Computed values

MgNi2Al (Fm-3m)
functional: r²SCAN
300 K electron mean free path: 19.91 nm